Computed values

Formula  Space group  System  Functional  Remark  Result
La2 Nb1 O6 Rb1  C2/m  600 K  r²SCAN  -  lattice thermal conductivity within one 100 nm grain (a) 1.7 W/(m K); lattice thermal conductivity within one 100 nm grain (b) 2.0 W/(m K); lattice thermal conductivity within one 100 nm grain (c) 1.4 W/(m K)
La2YAg  Imm2  -  r²SCAN  -  electrons outside the atoms per formula unit 0.09
La3Au9Ga2  Immm  -  r²SCAN  -  interband ε2 (0.5 eV) 85; interband ε2 (0.75 eV) 68; interband ε2 (1 eV) 49; interband ε2 (1.25 eV) 33; interband ε2 (1.5 eV) 26; interband ε2 (2 eV) 14
Pt3 Rh7  C2/m  -  r²SCAN  -  interband ε2 (0.5 eV) 100; interband ε2 (0.75 eV) 68; interband ε2 (1 eV) 56; interband ε2 (1.25 eV) 47; interband ε2 (1.5 eV) 41; interband ε2 (2 eV) 27
Sr3BiN  Pm-3m  holes  r²SCAN + spin-orbit coupling  The undoped crystal's own electrons and holes change the coefficient by 10 μV/K or more up to 10¹⁸ per cm³ at 600 K and up to 10¹⁹ at 900 K, and the second set's often at heavier doping and lower temperature too. Those values hang on the gap, and on giving electrons and holes the same relaxation time. r2SCAN usually makes a gap too narrow. HSE06 gives these bands a gap of 0.58 eV  highest power factor over relaxation time (300 K) 3.2 ×10¹⁰ W/(m K² s); highest power factor over relaxation time (600 K) 12 ×10¹⁰ W/(m K² s); highest power factor over relaxation time (900 K) 25 ×10¹⁰ W/(m K² s)
Rh2CuGa  Fm-3m  -  TM  -  volume 13.0 Å³ per atom
Ca2 La3 Ru1  Immm  -  r²SCAN  -  interband ε2 (0.5 eV) 75; interband ε2 (0.75 eV) 48; interband ε2 (1 eV) 31; interband ε2 (1.25 eV) 23; interband ε2 (1.5 eV) 20; interband ε2 (2 eV) 13
Mg2La on 6H-SiC(000-1)  -  -  r²SCAN with HSE06 band edges  this method failed its lab check  electron barrier 2.46 eV; hole barrier 0.45 eV
W<sub>5</sub>Si<sub>3</sub>(100)/AlF<sub>3</sub>(01-12) stack  -  -  r²SCAN+rVV10 with HSE06 band edges  this method failed a lab check: a barrier's change between two metals on one substrate  electron barrier 3.00 eV; hole barrier 7.74 eV
Ag2 Ge1 S1 Se2  Cmc2<sub>1</sub>  -  r²SCAN + spin-orbit coupling  The undoped crystal's own electrons and holes change the coefficient by 10 μV/K or more up to 10¹⁸ per cm³ at 600 K and up to 10¹⁹ at 900 K, and the second set's often at heavier doping and lower temperature too. Those values, of which some even have their sign reversed, hang on the gap, and on giving electrons and holes the same relaxation time. r2SCAN usually makes a gap too narrow. HSE06 gives these bands a gap of 1.05 eV  undoped conductivity over relaxation time (a, 300 K) 0.00013 ×10¹⁸ per Ω m s; undoped conductivity over relaxation time (a, 600 K) 0.034 ×10¹⁸ per Ω m s; undoped conductivity over relaxation time (a, 900 K) 0.27 ×10¹⁸ per Ω m s; undoped conductivity over relaxation time (b, 300 K) 0.00011 ×10¹⁸ per Ω m s; undoped conductivity over relaxation time (b, 600 K) 0.032 ×10¹⁸ per Ω m s; undoped conductivity over relaxation time (b, 900 K) 0.25 ×10¹⁸ per Ω m s
ZnHgSnGeP4  I-4  -  PBEsol+D3(BJ)  -  hole mass (harmonic mean over directions) 0.137 m_e
Ga9 Hf1 Zr2  P4/mmm  -  r²SCAN  -  volume 17.0 Å³ per atom